Calculated properties

- hexagonal ScHfN (scandium hafnium nitride) [P-6m2]: r²SCAN unit cell volume (6 atoms) 92.68 Å³
- K2AuIBr4 [C2/m]: HSE06 unit cell volume (16 atoms) 596.6 Å³